Calculated properties

Sr$_2$AsI (R$\bar{3}$m, #166); CHGNet 0.3.0+D3(BJ) (machine-learned potential); lowest zone-center optical phonon frequency (negative if imaginary) 72.82 cm^-1
ZrNbGe2Sb2 (P4mm), -3% biaxial strain in the (001) plane, other dimensions held; MACE-MPA-0 (machine-learned potential); lowest zone-center optical phonon frequency (negative if imaginary) 111.0 cm^-1
Mg$_3$ZnSeTe$_3$ (Cm, #8); PBEsol; lowest zone-center optical phonon frequency (negative if imaginary) 37.54 cm^-1; average high-frequency dielectric constant 6.181; long-wavelength index of refraction (isotropic average) 2.486
Fe2As2O7 (C2/m); PBEsol; lowest zone-center optical phonon frequency (negative if imaginary) -74.57 cm^-1
Zr$_2$VMnGe$_2$ (P$\bar{4}$m2, #115); r2SCAN (remark: doubtful); lowest zone-center optical phonon frequency (negative if imaginary) 109.1 cm^-1
K$_2$PbGeBr$_6$ (R3, #146), under an applied pressure of 6 GPa; PBEsol; lowest zone-center optical phonon frequency (negative if imaginary) 33.38 cm^-1
Ag3RbS2 (P-4m2), at 0.5 GPa; r2SCAN; lowest zone-center optical phonon frequency (negative if imaginary) -71.82 cm^-1
C$_4$H$_{12}$Br$_4$CuN$_2$ (C2/c, #15), under an applied pressure of 9 GPa; r²SCAN+D3(BJ); lowest zone-center optical phonon frequency (negative if imaginary) 44.56 cm^-1
Lu2O2S (P63/mmc); PET-OMat-S+D3(BJ) (machine-learned potential); lowest zone-center optical phonon frequency (negative if imaginary) 56.97 cm^-1; mean κ$_{lat}$ (T = 300 K) 15.08 W m⁻¹ K⁻¹; phonon thermal conductivity perpendicular to the c-axis at 300 K 17.77 W m⁻¹ K⁻¹; κ$_{ph}$ ∥ c at 300 K 9.701 W m⁻¹ K⁻¹; mean phonon thermal conductivity κ$_{ph}$ at 300 K, excluding phonon-isotope scattering 15.14 W m⁻¹ K⁻¹
Ta$_7$W (Cmmm, #65); PET-MAD-S 1.6 (machine-learned potential); lowest zone-center optical phonon frequency (negative if imaginary) 80.64 cm^-1
TaWCN (Pmn2$_1$, #31); MACE-MPA-0 (machine-learned potential) (remark: doubtful: it relaxed to a cell whose proportions differ from the given one's by over 8%); lowest zone-center optical phonon frequency (negative if imaginary) 55.48 cm^-1
ordered Ba$_{0.5}$Sr$_{0.5}$F (R$\bar{3}$m, #166), under biaxial strain of +1.5% in the (0001) plane; HSE06; lowest zone-center optical phonon frequency (negative if imaginary) 72.42 cm^-1
In5Al2As4P3 (R3m); PBEsol; lowest zone-center optical phonon frequency (negative if imaginary) 27.90 cm^-1
YTiGe (P4/nmm), on the lattice of YZrGe; PET-OMAD-S (machine-learned potential); lowest zone-center optical phonon frequency (negative if imaginary) 89.50 cm^-1
VWRhPt (Pmmm); r2SCAN; lowest zone-center optical phonon frequency (negative if imaginary) 106.8 cm^-1; λ$_e$-ph 0.351; electron mean free path λ (300 K) 10.31 nm
ordered Mo$_{0.25}$W$_{0.75}$ (Immm, #71), in the unit cell of TaW$_3$; PBEsol; lowest zone-center optical phonon frequency (negative if imaginary) 120.9 cm^-1
RbTaN2 (R-3m); SevenNet-0 (machine-learned potential); lowest zone-center optical phonon frequency (negative if imaginary) -150.0 cm^-1
LuTaN$_2$O (Fmm2, #42); MACE-MPA-0 (machine-learned potential); lowest zone-center optical phonon frequency (negative if imaginary) 47.38 cm^-1
diyttrium triselenide (P2$_1$/m, #11); PBEsol; lowest zone-center optical phonon frequency (negative if imaginary) 48.40 cm^-1
K$_3$YNb$_2$O$_8$ (P$\bar{3}$m1, #164); PBEsol; lowest zone-center optical phonon frequency (negative if imaginary) -30.84 cm^-1; average high-frequency dielectric constant 3.269; long-wavelength index of refraction (isotropic average) 1.808; Δn (n$_e$ − n$_o$) 0.033
Zn2Cd2OTe3 (C2); MACE-MPA-0 (machine-learned potential); lowest zone-center optical phonon frequency (negative if imaginary) 48.09 cm^-1
Sc4SnSe3 (Cmmm); HISS; lowest zone-center optical phonon frequency (negative if imaginary) 81.57 cm^-1
ZnAl2SnO6 (R3); r²SCAN+D3(BJ)-ATM; lowest zone-center optical phonon frequency (negative if imaginary) 144.1 cm^-1; average high-frequency dielectric constant 3.686; long-wavelength index of refraction (isotropic average) 1.920; Δn (n$_e$ − n$_o$) -0.050
ordered AlP$_{0.8}$As$_{0.2}$ (I$\bar{4}$, #82); r2SCAN; lowest zone-center optical phonon frequency (negative if imaginary) 149.0 cm^-1; mean κ$_{lat}$ (T = 300 K) 49.14 W m⁻¹ K⁻¹; phonon thermal conductivity perpendicular to the c-axis at 300 K 49.12 W m⁻¹ K⁻¹; κ$_{ph}$ ∥ c at 300 K 49.17 W m⁻¹ K⁻¹; mean phonon thermal conductivity κ$_{ph}$ at 300 K, excluding phonon-isotope scattering 49.14 W m⁻¹ K⁻¹